At the derived from the RPA on the spins' coupling (on r2SCAN+U's orbitals) level, CrNbO4 (I41md) (remark: too small to rank the orders) shows a RPA energy of the ferromagnetic state relative to the most stable antiparallel order of 0.4 meV per magnetic atom.